- 8H-SiC: G0W0@r2SCAN computed min. direct gap (G0W0, incl. SOC) 4.21 eV, smallest vertical gap minus band gap by single-shot GW including spin-orbit effects 1.19 eV
- Cd2MgTe3 (space group Cc, No. 9): G0W0@r2SCAN (with r2SCAN's spin-orbit coupling added) computed min. direct gap (G0W0, incl. SOC) 2.26 eV, smallest vertical gap minus band gap by single-shot GW including spin-orbit effects 0.00 eV
- InSbS2 (space group P2_1/m, No. 11): G0W0@r2SCAN (with r2SCAN's spin-orbit coupling added) computed min. direct gap (G0W0, incl. SOC) 0.83 eV, smallest vertical gap minus band gap by single-shot GW including spin-orbit effects 0.05 eV
- IrSbTe (space group P2_13, No. 198): G0W0@r2SCAN (with r2SCAN's spin-orbit coupling added) computed min. direct gap (G0W0, incl. SOC) 1.47 eV, smallest vertical gap minus band gap by single-shot GW including spin-orbit effects 0.41 eV